First-principles data

We ran r2SCAN on Nb4AuSnB2 in P-6m2 and found that its average net Bader charge per Nb atom is 1.23 e, its average net Bader charge per Au atom is -1.05 e, its average net Bader charge per Sn atom is -0.62 e and its average net Bader charge per B atom is -1.63 e.